orthorhombic La₂InAl (Imm2, No. 44) was studied in r2SCAN, where its interband ε2 (0.5 eV) equals 38, its interband ε2 (0.75 eV) equals 40, its interband ε2 (1 eV) equals 38, its interband ε2 (1.25 eV) equals 34, its interband ε2 (1.5 eV) equals 30 and its interband ε2 (2 eV) equals 25.
orthorhombic Ni₆Rh₅Cu (Cmmm, No. 65) was studied in r2SCAN, where its field gradient Vzz (Cu) equals 1.01 ×10²¹ V/m², its field gradient's asymmetry (Cu) equals 0.97, its quadrupole coupling size (Cu) equals 5.39 MHz and its highest NQR line (Cu) equals 3.09 MHz.
Within r2SCAN, tetragonal Mn₆CoNi (P4/mmm, No. 123) is found to have a field gradient Vzz (Co) of -2.65 ×10²¹ V/m², a field gradient's asymmetry (Co) of 0.30, a quadrupole coupling size (Co) of 26.9 MHz, a highest NQR line (Co) of 5.71 MHz, a field gradient Vzz (Ni) of -4.72 ×10²¹ V/m² and a field gradient's asymmetry (Ni) of 0.13.
the CdS₀.₆₂₅Se₀.₂₅Te₀.₁₂₅–Hg₀.₃₇₅Cd₀.₆₂₅S₀.₄₃₇₅Se₀.₅Te₀.₀₆₂₅ heterointerface on InP(001) was studied in HSE06 + SOC, where its electron barrier from the first layer into the second equals -0.493 eV, its hole barrier from the first layer into the second equals -0.143 eV, its calculated first layer's gap equals 1.451 eV and its calculated second layer's gap equals 0.816 eV.
tetragonal La₃RuTe₂ (I4/mmm, No. 139) was studied in r²SCAN+rVV10, where its mean interband ε2 from 800 to 2500 nm equals 7.6.
Within r²SCAN+rVV10, RhPS4 (P-1) (at 600 K) is found to have a cubic forces at classical thermal displacements percent of harmonic of 22, a four phonon percent of heat carrying phonons scattering of 13 and a tunnelling percent of conductivity of 5.
orthorhombic ZnInAlO₄ (Imma, No. 74) was studied in r2SCAN, where its calculated band gap equals 2.8 eV.
Within r²SCAN+rVV10, Pmn2₁ Cu₂ZnSiS₄(010) grown on 6H SiC(101̄0) is found to have a shortest distance across of 1.85 Å.
rhombohedral Ba₃GdInS₆ (R3̄c, No. 167) was studied in r²SCAN+rVV10, where its energy above hull equals 0.0 meV/atom, its cohesive energy equals 5.05 eV/atom and its density equals 4.97 g/cm³.
orthorhombic CsTl (Fddd, No. 70) was studied in r2SCAN, where its distance to the next valence band equals 0.00 eV.
Within r2SCAN, Ti2IrPdCu2In2 (P-4m2) is found to have an electrons per atom (filled shells, Ti 3d) of 2.9, a band centre from the Fermi level (filled shells, Ti 3d) of -2.03 eV, an electrons per atom (filled shells, Ir 5d) of 8.1, a band centre from the Fermi level (filled shells, Ir 5d) of -3.05 eV, an electrons per atom (filled shells, Pd 4d) of 9.3 and a band centre from the Fermi level (filled shells, Pd 4d) of -3.68 eV.
cubic ZnMn₂Se₄ (Fd3̄m, No. 227) was studied in r2SCAN, where its wavelength (dip in reflectance) equals 700 nm and its reflectance (dip in reflectance) equals 19 %.
Within r²SCAN+rVV10, triclinic C₁₀H₂₂Br₂N₄O₂ (P1̄, No. 2) is found to have an electrons per atom (filled shells, N 2p) of 3.6, a band centre from the valence band top (filled shells, N 2p) of -6.46 eV, an electrons per atom (filled shells, Br 4p) of 5.7 and a band centre from the valence band top (filled shells, Br 4p) of -0.24 eV.
Within r²SCAN+rVV10, rhombohedral AgInSn₂Br₆ (R3, No. 146) is found to have a calculated least direct gap of 2.04 eV and a calculated band gap with spin-orbit coupling of 1.92 eV.
Within r2SCAN, tetragonal BiCuOSe (P4/nmm, No. 129) is found to have a percent change of axes for 1 percent of volume (a) of 0.24 and a percent change of axes for 1 percent of volume (c) of 0.51.
hexagonal CaCuGe (P6̄m2, No. 187) was studied in r2SCAN, where its root-mean-square Fermi velocity equals 7.87 10⁵ m/s, its plasma frequency along a equals 4.42 eV, its plasma frequency along b equals 4.42 eV and its plasma frequency along c equals 6.53 eV.
Within r2SCAN, orthorhombic NaBaPd (Pnma, No. 62) is found to have a bulk modulus of 26 GPa.
tetragonal Rb₂KZnF₆ (I4/m, No. 87) was studied in r2SCAN, where its plasma frequency equals 0.92 eV, its rms Fermi velocity equals 0.83 ×10⁵ m/s, its resistivity times mean free path equals 50.7 ×10⁻¹⁶ Ω m², its lowest plasma frequency equals 0.86 eV, its highest plasma frequency equals 1.02 eV and its resistivity times mean free path along best axis equals 45.0 ×10⁻¹⁶ Ω m².
orthorhombic Sc₂Ge₃Te (Cmcm, No. 63) was studied in r2SCAN, where its shear modulus equals 48 GPa and its Young's modulus equals 117 GPa.
rhombohedral ZnAlPSe (R3m, No. 160) was studied in HSE06, where its calculated band gap with spin-orbit coupling equals 2.63 eV.
monoclinic Ba₃V₄(PO₄)₆ (P2₁, No. 4) was studied in HSE06, where its sizes of the largest moments within atomic spheres (V) equals 1.55 μB.
Within r2SCAN, CoGa2 (Fm-3m) is found to have a volume of 15 Å³/atom.
Within r2SCAN, tetragonal Ti₂RhGe₂ (P4/mbm, No. 127) is found to have a field gradient Vzz (Ti) of -2.79 ×10²¹ V/m², a field gradient's asymmetry (Ti) of 0.56, a quadrupole coupling size (Ti) of 16.7 MHz, a highest NQR line (Ti) of 3.45 MHz, a field gradient Vzz (Rh) of -6.31 ×10²¹ V/m² and a field gradient's asymmetry (Rh) of 0.00.
monoclinic NiCo₃Se₈ (C2/m, No. 12) was studied in r²SCAN+rVV10, where its mean Bader charge (Ni) equals 0.46 e, its mean Bader charge (Co) equals 0.52 e and its mean Bader charge (Se) equals -0.25 e.
triclinic KTaH₂Cl₈ (P1̄, No. 2) was studied in r²SCAN+rVV10, where its field gradient Vzz (K) equals -1.28 ×10²¹ V/m², its field gradient's asymmetry (K) equals 0.56, its quadrupole coupling size (K) equals 1.87 MHz, its highest NQR line (K) equals 0.982 MHz, its field gradient Vzz (Ta) equals 3.48 ×10²¹ V/m² and its field gradient's asymmetry (Ta) equals 0.70.
ScIrH3 (P4/mbm) was studied in r2SCAN, where its shear modulus equals 17 GPa and its Young's modulus equals 50 GPa.
KNa3Br4 (Cmmm) was studied in r²SCAN+rVV10, where its electrons per atom (filled shells, K 3p) equals 6.0, its band centre from the valence band top (filled shells, K 3p) equals -11.33 eV, its electrons per atom (filled shells, Br 4p) equals 5.8 and its band centre from the valence band top (filled shells, Br 4p) equals -0.79 eV.
Within HSE06, N on O's site next to interstitial H in hexagonal La2O3 (P-3m1) (remark: N_O–H_i(+5) may not be converged) is found to have a metastable transition level above valence band (+5/+4) of 1.71 eV and a metastable transition level below conduction band (+5/+4) of 3.59 eV.
La2Mg6Ag (C2/m) was studied in r2SCAN, where its volume equals 26 Å³/atom.
Within r2SCAN, Au5Zn4Ga (P4/mmm) is found to have a mean Bader basin volume (Au) of 20.1 Å³, a mean Bader basin volume (Zn) of 11.3 Å³ and a mean Bader basin volume (Ga) of 13.7 Å³.
rhombohedral Cu₃Al₂Te₆ (R3, No. 146) was studied in PBEsol, where its volume equals 27 Å³/atom.
rhombohedral ZnTiSn(PO₄)₃ (R3c, No. 161) was studied in r²SCAN+U, where its nearest neighbours (P–O) equals 1.50 Å, its nearest neighbours (Ti–O) equals 1.98 Å, its nearest neighbours (Sn–O) equals 1.99 Å and its nearest neighbours (Zn–O) equals 2.13 Å.